At the DFT-PBEsol level, Ir8Li3MgGe4 (space group I4/mmm, no. 139) shows a cell volume of 422.0 Å³, a number of atoms in the cell of 32 and a volume per atom of 13.19 Å³.